Li6YLuAs4 (C2/m); DFT-PBEsol; bulk modulus 59 GPa
tetragonal Al₃Co₂Mo (#123); DFT-PBEsol; bulk modulus 183 GPa
Mo2GaC (R3m); DFT-r2SCAN; bulk modulus 210 GPa
LiF (Fm-3m); BEEF-vdW; bulk modulus 64 GPa; vs observed: bulk modulus = 69.8 GPa (298 K, adiabatic)
tetragonal VTaSi₂As₂ (#99); PET-OMAD-S (machine-learned potential); bulk modulus 156 GPa
LaLu2Cu (P4mm); SevenNet-l3i5 (machine-learned potential); bulk modulus 48 GPa
rhombohedral CaNi₂P₂O₈ (#148); r2SCAN+U; bulk modulus 92 GPa
trigonal Hg₃Mg₃Se₂Te₄ (#156); MACE-MPA-0 (machine-learned potential); bulk modulus 35 GPa
orthorhombic Ga₂Al₃P₃Se₃ (#25); DFT-PBEsol; bulk modulus 56 GPa
orthorhombic Pd₄Ho₃Ge₄ (#71); DFT-r2SCAN; bulk modulus 125 GPa
C24H34N2O2Si2 (P-1); r2SCAN+rVV10; bulk modulus 11 GPa
triclinic Mo₃MgK₄O₁₂ (#2); DFT-r2SCAN; bulk modulus 27 GPa